DFT results

## tetragonal Nb<sub>5</sub>Sb<sub>4</sub> (I4/m, no. 87)
r2SCAN results
total magnetic moment: 0.00 μB/formula unit

## tetragonal Co<sub>8</sub>Ru<sub>8</sub>InAl<sub>15</sub> (P4/nmm, no. 129)
r2SCAN results
magnetic moment: 0.00 μB per formula unit